First-principles data

Compound, Symmetry, Functional, Result
La4AgGeN, Cmcm, r2SCAN, absorptive part of the interband relative permittivity at 0.5 eV 47; absorptive part of the interband relative permittivity at 0.75 eV 33; absorptive part of the interband relative permittivity at 1 eV 26; absorptive part of the interband relative permittivity at 1.25 eV 24; absorptive part of the interband relative permittivity at 1.5 eV 21; absorptive part of the interband relative permittivity at 2 eV 14
SrYRh2In4, Amm2, r2SCAN, absorptive part of the interband relative permittivity at 3 eV 13; absorptive part of the interband relative permittivity at 5 eV 6.5
Ba2CaAg2, P4/mbm, r2SCAN, absorptive part of the interband relative permittivity at 3 eV 5.9; absorptive part of the interband relative permittivity at 5 eV 2.8
YRuAl, Pnma, r2SCAN, absorptive part of the interband relative permittivity at 3 eV 12; absorptive part of the interband relative permittivity at 5 eV 6.6
Sr2ScPt4Sn3, P-4m2, r2SCAN, absorptive part of the interband relative permittivity at 0.5 eV 68; absorptive part of the interband relative permittivity at 0.75 eV 53; absorptive part of the interband relative permittivity at 1 eV 35; absorptive part of the interband relative permittivity at 1.25 eV 21; absorptive part of the interband relative permittivity at 1.5 eV 18; absorptive part of the interband relative permittivity at 2 eV 7.9
Sc4MgCu3, Pmmm, r2SCAN, absorptive part of the interband relative permittivity at 0.5 eV 80; absorptive part of the interband relative permittivity at 0.75 eV 36; absorptive part of the interband relative permittivity at 1 eV 19; absorptive part of the interband relative permittivity at 1.25 eV 13; absorptive part of the interband relative permittivity at 1.5 eV 11; absorptive part of the interband relative permittivity at 2 eV 11
indium antimony telluride, P-3m1, r²SCAN+rVV10, absorptive part of the interband relative permittivity at 0.5 eV 47; absorptive part of the interband relative permittivity at 0.75 eV 13; absorptive part of the interband relative permittivity at 1 eV 7.2; absorptive part of the interband relative permittivity at 1.25 eV 6.8; absorptive part of the interband relative permittivity at 1.5 eV 8.6; absorptive part of the interband relative permittivity at 2 eV 23